Task: estimate the HSE06+SOC result for AlAs1−xPx (x = 0.75)/GaP on GaP(001).
Answer: electron barrier from the first layer into the second 0.612 eV, hole barrier from the first layer into the second -0.369 eV, calculated first layer's gap 1.975 eV and calculated second layer's gap 2.218 eV

Measurements on Cu3SbS3 (phase not stated) find a formation enthalpy of -189.3 kJ/mol (298 K, EMF). Measurements on Cu3SbS3 (skinnerite, monoclinic, P21/c) find a density of 5.07 g/cm³ (single crystal).
Q: What does DFT (r2SCAN) give for wittichenite-type Cu3SbS3?
A: The energy above hull is 39 meV/atom, the cohesive energy is 3.57 eV/atom, the density is 5.06 g/cm³ and the formation energy with spin-orbit coupling is -0.267 eV/atom.

Q: What does DFT (r2SCAN) give for Y6SiP2S3 in C2/m?
A: The elastic constant (C44) is 85.3 GPa, the elastic constant (C55) is 51.5 GPa, the elastic constant (C66) is 49.4 GPa, the elastic constant (C15) is 17.6 GPa, the elastic constant (C25) is -8.4 GPa and the elastic constant (C35) is -5.9 GPa.

Task: estimate the r²SCAN+rVV10 result for NiPdTaTe3 in P21/m.
Answer: states at the Fermi level per eV per atom of its element (Ni 3d) 0.35, states at the Fermi level per eV per atom of its element (Pd 4d) 0.36, states at the Fermi level per eV per atom of its element (Ta 5d) 0.39, states at the Fermi level per eV per atom of its element (Te 5s) 0.007 and states at the Fermi level per eV per atom of its element (Te 5p) 0.33

Task: estimate the DFT (r2SCAN) result for LaYRh2 in P4/mmm.
Answer: reflectance (450 nm) 45 %, reflectance (550 nm) 44 %, reflectance (633 nm) 51 % and reflectance (650 nm) 53 %

Task: estimate the DFT (r2SCAN) result for ScZr2In in P4/mmm.
Answer: volume 22.5 Å³/atom

Task: estimate the hybrid DFT (HSE06) result for Ti4VIn3 in I4/mmm.
Answer: calculated band gap 0.00 eV

Q: What does DFT (r2SCAN) give for RhPd7Cu4 in P-1?
A: The electrons per atom (filled shells, Rh 4d) is 8.2, the band centre from the Fermi level (filled shells, Rh 4d) is -2.33 eV, the electrons per atom (filled shells, Pd 4d) is 9.3, the band centre from the Fermi level (filled shells, Pd 4d) is -2.71 eV, the electrons per atom (filled shells, Cu 3d) is 9.8 and the band centre from the Fermi level (filled shells, Cu 3d) is -2.13 eV.

Task: estimate the DFT (r2SCAN) result for MgTiIrGa in F-43m.
Answer: unscreened plasma energy of free electrons 2.27 eV, lowest plasmon 15.36 eV, plasmonic quality −ε1/ε2 at 633 nm 0.29, sunlight absorbed by an opaque piece 43 %, daylight through a 10 nm film 28 % and mean interband ε2 from 800 to 2500 nm 32

Q: What does hybrid DFT (HSE06) give for BaKAuF6 in C2?
A: The lowest optical phonon at the zone centre (negative if imaginary) is -37.35 cm⁻¹.

Task: estimate the DFT (r2SCAN) result for Mg3Pt2Au in P4/mmm (+1.5% equibiaxial strain in (110)).
Answer: lowest optical phonon at the zone centre (negative if imaginary) 54.11 cm⁻¹

Task: estimate the DFT (r2SCAN) result for ScMg4Au5 in P4/mmm.
Answer: permittivity at 633 nm (ε1) -20 and permittivity at 633 nm (ε2) 14

Task: estimate the vdW-DF-C09 result for KOsF6 in R-3m (remark: without LO-TO splitting).
Answer: top optical phonon 667 cm-1

Task: estimate the DFT (r2SCAN) result for Y3AlN in Pm-3m.
Answer: volume 21.7 Å³/atom

Q: What does r²SCAN+rVV10 give for strontium trisulfide (SrS3) in Aea2 (remark: elastically unstable)?
A: The elastic constant (C44) is -11.2 GPa, the elastic constant (C55) is 7.3 GPa and the elastic constant (C66) is 25.5 GPa.

Q: What does HSE06+SOC give for Ge/Si0.625Ge0.25Sn0.125 on Ge(001)?
A: The hole barrier from the first layer into the second is 0.291 eV, the calculated first layer's gap is 0.716 eV and the calculated second layer's gap is 0.744 eV.

Task: estimate the r²SCAN+SOC result for electrons as charge carriers in Cu2ZrTe3 in C2/m (remark: The undoped crystal's own electrons and holes change the coefficient by 10 μV/K or more up to 10²⁰ per cm³ at 300 K, up to 10²⁰ at 600 K and up to 10²⁰ at 900 K, and the second set's often at heavier doping and lower temperature too. Those values hang on the overlap, and on giving electrons and holes the same relaxation time. r2SCAN can close a real gap. HSE06 gives these bands a gap of 0.19 eV).
Answer: Seebeck coefficient at 300 K (doping 1e+18 per cm³) -7 μV/K, Seebeck coefficient at 300 K (doping 1e+19 per cm³) -19 μV/K, Seebeck coefficient at 300 K (doping 1e+20 per cm³) -85 μV/K and Seebeck coefficient at 300 K (doping 1e+21 per cm³) -15 μV/K

Task: estimate the r²SCAN+rVV10 shifted to the HSE06 gap result for TlSnBrF2 in P21/m.
Answer: onset of direct absorption at 1 per μm 3.62 eV, calculated onset above band gap 0.18 eV, onset of direct absorption at 10 per μm 4.19 eV, direct absorption at 589 nm 0.00 per μm and efficiency of an ideal solar cell 0.5 μm thick by direct absorption 0.8 %

Task: estimate the rVV10 result for SnBr2 in C2/m (at 6 GPa).
Answer: volume 27.2 Å³/atom

Q: What does DFT (r2SCAN) give for ordered Mg0.8Zn0.2Cu in P4/mmm?
A: The unscreened plasma energy of free electrons is 8.26 eV, the least unscreened plasma energy over polarisations is 7.61 eV, the lowest plasmon is 12.29 eV, the plasmonic quality −ε1/ε2 at 633 nm is 0.87, the sunlight absorbed by an opaque piece is 20 % and the daylight through a 10 nm film is 24 %.

Q: What does r²SCAN+SOC give for ordered GeTe0.75S0.25 in P2/c (remark: The undoped crystal's own electrons and holes change the coefficient by 10 μV/K or more up to 10¹⁸ per cm³ at 600 K and up to 10¹⁹ at 900 K, and the second set's often at heavier doping and lower temperature too. Those values hang on the gap, and on giving electrons and holes the same relaxation time. r2SCAN usually makes a gap too narrow. HSE06 gives these bands a gap of 0.65 eV)?
A: The undoped Seebeck coefficient (best conducting, 300 K) is 20 μV/K, the undoped Seebeck coefficient (best conducting, 600 K) is 24 μV/K, the undoped Seebeck coefficient (best conducting, 900 K) is 23 μV/K, the undoped Seebeck coefficient (second, 300 K) is 346 μV/K, the undoped Seebeck coefficient (second, 600 K) is 218 μV/K and the undoped Seebeck coefficient (second, 900 K) is 176 μV/K.

Q: What does HSE06+SOC give for CaSn4Te5 in I4/mmm?
A: The undoped conductivity over relaxation time (300 K) is 0.0047 ×10¹⁸ per Ω m s, the undoped conductivity over relaxation time (600 K) is 0.28 ×10¹⁸ per Ω m s and the undoped conductivity over relaxation time (900 K) is 1.5 ×10¹⁸ per Ω m s.

Task: estimate the DFT (r2SCAN) result for KNa4Ag3F12 in Im-3.
Answer: net moment 0.10 μB/atom

Q: What does r²SCAN+SOC give for valence-band holes in ScCuSi in P-62m (remark: The undoped crystal's own electrons and holes change the coefficient by 10 μV/K or more up to 10²¹ per cm³ at 300 K, up to 10²¹ at 600 K and up to 10²¹ at 900 K, and the second set's often at heavier doping and lower temperature too. Those values, of which some even have their sign reversed, hang on the overlap, and on giving electrons and holes the same relaxation time. r2SCAN can close a real gap. HSE06 gives these bands no gap)?
A: The Seebeck coefficient at 900 K (doping 1e+18 per cm³) is -4 μV/K, the Seebeck coefficient at 900 K (doping 1e+19 per cm³) is -4 μV/K, the Seebeck coefficient at 900 K (doping 1e+20 per cm³) is -3 μV/K and the Seebeck coefficient at 900 K (doping 1e+21 per cm³) is 11 μV/K.

Q: What does r²SCAN, against HSE06's band edges give for the N interstitial (N_i) in Sc3IrO6 in R-3?
A: The defect's donor level, below the conduction-band bottom is 3.08 eV, the defect's acceptor level, above the valence-band top is 1.65 eV and the defect's deepest level, from the nearer band edge is 1.87 eV.

Q: What does DFT (r2SCAN) give for Hf4GaN2 in Cmcm?
A: The electrons per atom (filled shells, N 2p) is 4.1 and the band centre from the Fermi level (filled shells, N 2p) is -5.54 eV.

Task: estimate the DFT (r2SCAN) result for YScIr2 in P4/mmm.
Answer: unscreened plasma energy of free electrons 5.36 eV, least unscreened plasma energy over polarisations 4.74 eV, lowest plasmon 11.95 eV, plasmonic quality −ε1/ε2 at 633 nm 0.81, sunlight absorbed by an opaque piece 37 % and daylight through a 10 nm film 43 %

Q: What does r²SCAN+rVV10 give for Cmcm V2B3(010) on top of P42/mnm TiO2(100)?
A: The shortest distance across is 1.85 Å and the interface dipole is -1.37 eV.

Task: estimate the r²SCAN+rVV10 with HSE06 band edges result for N replacing Se (NSe) in SiSeS in P21/c (in the growth environment that most promotes this defect) (remark: further charges may be stable).
Answer: formation energy with Fermi level at valence band top (charge 0) 2.39 eV and formation energy with Fermi level at valence band top (charge -1) 3.49 eV

Q: What does DFT (r2SCAN) give for Ba6Sr2Au in Fm-3m?
A: The cohesive energy is 2.31 eV/atom, the density is 3.68 g/cm³ and the formation energy with spin-orbit coupling is -0.174 eV/atom.

Task: estimate the WC result for the (110) surface of Au3Ag2Sn2 in C2/m (7.6 Å film) (remark: doubtful: the cells may differ in a second way, such as a distortion that only some of them made, so their differences needn't come from the stated change).
Answer: density of states within about 0.2 eV of the Fermi level 0.314 states/eV per atom

Q: What does DFT (r2SCAN) give for CuFeSe4 in P2/m?
A: The states at the Fermi level is 0.34 per eV per atom.